| Formula | Space group | Functional | RPA underestimate of E_coh [eV atom⁻¹] |
|---|---|---|---|
| BaSi(PO4)2 | C2/m | derived from diffusion Monte Carlo on cohesion (with LDA's fixed nodes) and from the RPA on formation and cohesion (on r²SCAN's orbitals) | 0.30 |
| Na6OTe2 | P-3m1 | derived from diffusion Monte Carlo on cohesion (with LDA's fixed nodes) and from the RPA on formation and cohesion (on r²SCAN's orbitals) | 0.08 |